Compound & Symmetry & Theory & Result \\
\hline
GaIn2YN4 & P3m1 & PET-MAD-S 1.6 (machine-learned potential) & unit-cell volume (Z = 1) 121.7 Å³; volume per atom 15.21 Å³ \\
AgRa2ReS2O4 & I4/mmm & PBEsol & unit-cell volume (20 atoms) 385.0 Å³ \\